Calculated properties

When the Y-Sc-In compound YSc$_{2}$In (space group Immm, no. 71) is calculated with DFT-r2SCAN, the electrons per atom (filled shells, In 5p) is 2.6 and the band centre from the Fermi level (filled shells, In 5p) is -2.02 eV. When Ca3Bi2O (space group Cmcm) is calculated with r2SCAN+rVV10, the shear modulus is 25.9 GPa, the Young's modulus is 65.2 GPa, the Poisson ratio is 0.26, the density is 5.83 g/cm³, the hydrostatic bulk modulus is 45.4 GPa and the universal anisotropy index is 0.40. When the Ti-Rh compound Ti$_{3}$Rh$_{5}$ (space group Pbam, no. 55) (at 600 K) is calculated with DFT-r2SCAN, the cubic forces at classical thermal displacements percent of harmonic is 20, the four phonon percent of heat carrying phonons scattering is 10 and the tunnelling percent of conductivity is 15. When the Pd-Au-In compound Pd$_{5}$Au$_{2}$In (space group I4/mmm, no. 139) is calculated with DFT-r2SCAN, the electron phonon coupling lambda is 0.16, the three lowest branches share of lambda is 32 %, the superconducting temperature is 0.00 K, the superconducting temperature anisotropic is 0.00 K, the Sommerfeld coefficient with phonon enhancement is 9.5 mJ/(K² mol of formula units) and the states of both spins at Fermi level is 0.43 per eV per atom. When YMgZn10 (space group Pmmm) is calculated with DFT-r2SCAN, the resistivity times mean free path along worst axis is 22.4 ×10⁻¹⁶ Ω m². When InGaHf$_{3}$N$_{3}$SeBr (space group P$\bar{3}$, no. 147) (wavelength: 633, thickness: 10) is calculated with r2SCAN+rVV10, for the best-conducting or the mean polarisation, the energy of the lowest plasmon for the best-conducting or the mean polarisation is 2.57 eV. We ran TM on the Nb-Ir-Co compound NbIrCo (space group P6$_{3}$/mmc, no. 194) (at 12 GPa) and found that its volume is 13.2 Å³ per atom. We ran r2SCAN+U on the cesium cobalt fluoride Cs$_{4}$Co$_{3}$F$_{10}$ (space group P$\bar{1}$, no. 2) and found that its formation energy is -2.69 eV per atom. When AgPtF6 (space group P-1) (at 300 K) is calculated with DFT-r2SCAN, the lattice thermal conductivity within one 100 nm grain (a) is 1.4 W/(m K), the lattice thermal conductivity within one 100 nm grain (b) is 1.6 W/(m K) and the lattice thermal conductivity within one 100 nm grain (c) is 1.7 W/(m K). We ran DFT-r2SCAN on strontium diselenite (space group P$\bar{1}$, no. 2) (at 300 K) and found that its lattice thermal conductivity is 1.3 W/(m K), its isotopically pure lattice thermal conductivity is 1.3 W/(m K), its lattice thermal conductivity in 100 nm grains is 1.0 W/(m K), its lattice thermal diffusivity is 0.62 mm²/s, its isochoric heat capacity is 2.02 MJ/(m³ K) and its heat capacity weighted anharmonic linewidth percent of frequency is 3.0. We ran DFT-r2SCAN on the Ba-Rh-Pd-Sn compound Ba$_{2}$RhPdSn$_{4}$ (space group Amm2, no. 38) and found that its elastic constant (C11) is 89.2 GPa, its elastic constant (C12) is 60.8 GPa, its elastic constant (C13) is 33.4 GPa, its elastic constant (C22) is 105 GPa, its elastic constant (C23) is 35.9 GPa and its elastic constant (C33) is 69.7 GPa. We ran r2SCAN+rVV10 on C$_{10}$H$_{8}$N$_{2}$S (space group P$\bar{1}$, no. 2) and found that its hole mass (at 19° from b) is 2.2 m_e, its hole mass (at 28° from a) is 4.5 m_e and its hole mass (at 6° from the normal to the ab plane) is 23 m_e. We ran DFT-r2SCAN on the nickel copper antimonide NiCuSb (space group F$\bar{4}$3m, no. 216) and found that its states at Fermi level with spin-orbit coupling is 0.48 per eV per atom. When the manganese platinum germanide MnPt$_{5}$Ge (space group P4/mmm, no. 123) is calculated with DFT-r2SCAN, the interband ε2 (0.5 eV) is 45, the interband ε2 (0.75 eV) is 29, the interband ε2 (1 eV) is 28, the interband ε2 (1.25 eV) is 25, the interband ε2 (1.5 eV) is 27 and the interband ε2 (2 eV) is 32. When ScZr$_{2}$NiAu$_{2}$Al$_{3}$ (space group Amm2, no. 38) is calculated with DFT-r2SCAN, the interband ε2 (3 eV) is 13 and the interband ε2 (5 eV) is 8.8. When MgAl$_{3}$SiO$_{6}$(BO$_{3}$) (space group Pnma, no. 62) is calculated with DFT-r2SCAN, the bulk modulus is 154 GPa.